Computed values

HSE run on PdRhF6 (P21/c) finished: largest absolute integrated magnetization in any Pd atomic sphere = 0.65 μB
HSE run on Ac2ScCrO6 (P21/c) finished: largest absolute integrated magnetization in any Cr atomic sphere = 2.43 μB
HSE run on Cs2CuBr3Cl (Immm) finished: largest absolute integrated magnetization in any Cu atomic sphere = 0.64 μB
HSE run on MnTaNbO6 (P42nm) finished: largest absolute integrated magnetization in any Mn atomic sphere = 4.20 μB